Simulation summary

Q: What does BEEF-vdW give for V3AlN in Cmcm (constrained to the V3GaN lattice)?
A: The electronic DOS in a window of about ±0.2 eV centered on the Fermi energy is 0.835 states/eV per atom.

Task: estimate the HSE06 result for Cr2B in I4/mcm (+1% biaxial strain in the (001) plane).
Answer: electronic DOS in a window of about ±0.2 eV centered on the Fermi energy 0.374 states/eV per atom, ΔE vs. the undeformed cell 3.348 meV per atom and average in-plane stress (σ_xx + σ_yy)/2 (tensile > 0) 5.919 GPa

Task: estimate the LDA result for YGa in Cmcm.
Answer: electronic DOS in a window of about ±0.2 eV centered on the Fermi energy 0.853 states/eV per atom and mean Fermi velocity ⟨v_F⟩ 2.915 10⁵ m/s

Q: What does rSCAN give for Pt2IrZn in Cmmm (constrained to the Pt2NiZn lattice)?
A: The electronic DOS in a window of about ±0.2 eV centered on the Fermi energy is 0.616 states/eV per atom and the mean Fermi velocity ⟨v_F⟩ is 5.847 10⁵ m/s.

Q: What does HISS give for a (100)-oriented surface of LaCoBC in P4/nmm (slab thickness = 9.3 Å) (remark: doubtful: the cells may be in different spin or electronic states, so their differences needn't come from the stated change)?
A: The electronic DOS in a window of about ±0.2 eV centered on the Fermi energy is 0.140 states/eV per atom, the spin polarisation in the vicinity of the Fermi level is 21.90 % and the maximum atom-resolved spin moment is 1.681 μ_B.

Task: estimate the vdW-DF2 result for HfVS2Se2 in Pm.
Answer: electronic DOS in a window of about ±0.2 eV centered on the Fermi energy 0.434 states/eV per atom, spin polarisation in the vicinity of the Fermi level 82.70 % and maximum atom-resolved spin moment 1.149 μ_B

Q: What does MS-PBEl give for Au5Zn3 in P4/mmm?
A: The electronic DOS in a window of about ±0.2 eV centered on the Fermi energy is 0.234 states/eV per atom.

Q: What does HSE06 give for a (010)-oriented surface of Ti6WIr5 in Cmmm (slab thickness = 6.4 Å)?
A: The electronic DOS in a window of about ±0.2 eV centered on the Fermi energy is 0.556 states/eV per atom.

Q: What does r²SCAN+rVV10+SOC give for CrB-type NiB?
A: The electronic DOS in a window of about ±0.2 eV centered on the Fermi energy is 0.264 states/eV per atom and the mean Fermi velocity ⟨v_F⟩ is 5.055 10⁵ m/s.

Task: estimate the r2SCAN result for Pd5Ni in P4/mmm.
Answer: electronic DOS in a window of about ±0.2 eV centered on the Fermi energy 1.106 states/eV per atom, spin polarisation in the vicinity of the Fermi level -63.40 % and maximum atom-resolved spin moment 1.095 μ_B

Q: What does HSE06 give for MnPt2Al in Cmmm (+1% biaxial strain in the (010) plane) (remark: not the ground state)?
A: The electronic DOS in a window of about ±0.2 eV centered on the Fermi energy is 0.193 states/eV per atom, the spin polarisation in the vicinity of the Fermi level is 11.54 % and the maximum atom-resolved spin moment is 4.318 μ_B.

Task: estimate the LDA result for LaZrCo2Ge2 in P-3m1.
Answer: electronic DOS in a window of about ±0.2 eV centered on the Fermi energy 0.657 states/eV per atom

Task: estimate the r2SCAN result for Gd2N in R-3m.
Answer: electronic DOS in a window of about ±0.2 eV centered on the Fermi energy 0.575 states/eV per atom, mean Fermi velocity ⟨v_F⟩ 3.707 10⁵ m/s, spin polarisation in the vicinity of the Fermi level 18.65 % and maximum atom-resolved spin moment 7.156 μ_B

Q: What does vdW-DF3-opt1 give for MgScRu in P-62m (remark: doubtful)?
A: The electronic DOS in a window of about ±0.2 eV centered on the Fermi energy is 0.522 states/eV per atom.

Q: What does PBEsol give for a (10-10)-oriented surface of NiAs-type AlP (slab thickness = 9.3 Å)?
A: The electronic DOS in a window of about ±0.2 eV centered on the Fermi energy is 0.294 states/eV per atom.

Task: estimate the MS-B86bl result for Sn2Te3 in R-3m (ε_biax = +3% in the (0001) plane).
Answer: electronic DOS in a window of about ±0.2 eV centered on the Fermi energy 0.506 states/eV per atom

Task: estimate the LDA result for inverse Heusler Fe2CoGa.
Answer: electronic DOS in a window of about ±0.2 eV centered on the Fermi energy 0.862 states/eV per atom, mean Fermi velocity ⟨v_F⟩ 2.543 10⁵ m/s, spin polarisation in the vicinity of the Fermi level -40.52 % and maximum atom-resolved spin moment 2.576 μ_B

Q: What does rev-vdW-DF2 give for Ca2PtAu in Amm2?
A: The electronic DOS in a window of about ±0.2 eV centered on the Fermi energy is 0.361 states/eV per atom and the mean Fermi velocity ⟨v_F⟩ is 6.213 10⁵ m/s.

Task: estimate the PBEsol result for trigonal BaSi2 in P-3m1 (ε_biax = +0.75% in the (0001) plane).
Answer: electronic DOS in a window of about ±0.2 eV centered on the Fermi energy 0.384 states/eV per atom, mean Fermi velocity ⟨v_F⟩ 5.850 10⁵ m/s, orientationally averaged unscreened plasma frequency 4.101 eV, ab-plane unscreened plasma frequency 4.421 eV, c-axis Drude plasma frequency 3.372 eV and direction-averaged ρλ 20.26 10⁻¹⁶ Ω m²

Q: What does LDA give for Ti2Pd2LiAg in Amm2?
A: The electronic DOS in a window of about ±0.2 eV centered on the Fermi energy is 0.769 states/eV per atom.

Task: estimate the HSE06 result for a (10-10)-oriented surface of YScIr in P-62m (slab thickness = 12.2 Å).
Answer: electronic DOS in a window of about ±0.2 eV centered on the Fermi energy 0.733 states/eV per atom

Q: What does HSE06 give for Ni3Si in Pm-3m (-1% biaxial strain in the (110) plane)?
A: The electronic DOS in a window of about ±0.2 eV centered on the Fermi energy is 0.319 states/eV per atom, the mean Fermi velocity ⟨v_F⟩ is 1.967 10⁵ m/s, the ΔE vs. the undeformed cell is 2.859 meV per atom and the average in-plane stress (σ_xx + σ_yy)/2 (tensile > 0) is -4.477 GPa.

Q: What does r2SCAN give for NiPtBi3 in P21/m?
A: The electronic DOS in a window of about ±0.2 eV centered on the Fermi energy is 0.486 states/eV per atom.

Task: estimate the PBEsol result for a film with its surfaces parallel to the (110) planes of YScPd2 (~7 Å thick, outermost Pd replaced by Ni).
Answer: electronic DOS in a window of about ±0.2 eV centered on the Fermi energy 0.671 states/eV per atom